Fe6IrPt in P4/mmm, #123 was studied in r2SCAN, where its permittivity at 633 nm (ε1) equals -4.4 and its permittivity at 633 nm (ε2) equals 21.
Within HSE06, Cs2PaO4 in I4/mmm, #139 is found to have a calculated band gap of 0.51 eV.
Y3Mg3CuAgAl in P-6 was studied in r2SCAN, where its field gradient Vzz (Cu) equals 0.57 ×10²¹ V/m², its field gradient's asymmetry (Cu) equals 0.00, its quadrupole coupling size (Cu) equals 3.02 MHz, its highest NQR line (Cu) equals 1.51 MHz, its field gradient Vzz (Ag) equals 3.98 ×10²¹ V/m² and its field gradient's asymmetry (Ag) equals 0.00.
Within r²SCAN+U, K2Cu2(SeO3)3 in P21/c is found to have a density of 4.21 g/cm³ and an energy above competing phases of -6 meV/atom.
Se on Te's site in Cu2CdSiTe2Se2 in Fmm2 (in the growth that favours it most) was studied in r²SCAN+rVV10 with HSE06 band edges, where its formation energy with Fermi level in mid gap equals -0.05 eV.
Within r²SCAN+rVV10, C8H13Cl2N5O4Zn in P-1, #2 is found to have a nearest neighbours (O–H) of 0.97 Å, a nearest neighbours (N–H) of 1.01 Å, a nearest neighbours (C–H) of 1.08 Å, a nearest neighbours (C–O) of 1.25 Å, a nearest neighbours (C–N) of 1.31 Å and a nearest neighbours (Zn–O) of 1.99 Å.
Sc3CS2 in Immm, #71 was studied in r2SCAN, where its resistivity times mean free path along worst axis equals 21.3 ×10⁻¹⁶ Ω m².
Within r2SCAN, Zr4In2N in I41/amd, #141 is found to have a bulk modulus of 123 GPa.